crystal, space group, theory, remark, result
SnGe3SeSTe2, Pm, PET-OMat-S (machine-learned potential), -, unit-cell volume 443.6 Å³; number of formula units Z 2
SrPb5Te6, C2/m, HSE06, -, unit-cell volume (24 atoms) 844.8 Å³; volume per atom 35.20 Å³
Nb8FeRh23, P4/mmm, r2SCAN, -, unit cell volume (32 atoms) 461.4 Å³
LaSO, Cmce, r2SCAN, -, volume of the conventional unit cell 467.9 Å³; number of atoms in the cell 24
WNi2Al, P4/mmm, LDA, -, cell volume V (Z = 1) 47.85 Å³
Rh5TlAl4, P4/mmm, r2SCAN+SOC, -, conventional cell volume (10 atoms) 141.2 Å³; volume per atom 14.12 Å³
ZnB4Sn, Pmmm, PET-MAD-S 1.6 (machine-learned potential), doubtful: it relaxed to a cell whose proportions differ from the given one's by over 8%, unit cell volume 65.67 Å³; number of formula units Z 1
WTiO4, I-4m2, PBE, -, unit cell volume 134.6 Å³; number of formula units Z 2
LuNi2Si2, I4/mmm, r2SCAN, -, unit-cell volume 142.5 Å³; number of formula units Z 2
TaSi3C2Ge2, P-4m2, r2SCAN, -, volume of the unit cell (8 atoms) 116.7 Å³
Si3Ge7, I-4m2, Tersoff (force field), -, unit cell volume 435.8 Å³; number of formula units Z 2; volume per atom 21.79 Å³
LiSiB6, Imma, r2SCAN+rVV10, -, conventional cell volume (Z = 8) 569.0 Å³
S2O3Cl4, P-1, r2SCAN+D4, -, volume of the conventional unit cell 375.5 Å³; number of atoms in the cell 18
ordered PbGe3.5Si1.5, P3m1, optB88-vdW, -, volume of the conventional unit cell (12 atoms) 312.9 Å³
PbO, Fm-3m, PBE, -, cell volume (Z = 4) 146.5 Å³; volume per atom 18.31 Å³
Ba2C, C2/m, r2SCAN, -, cell volume 238.5 Å³; number of atoms in the cell 6; volume per atom 39.75 Å³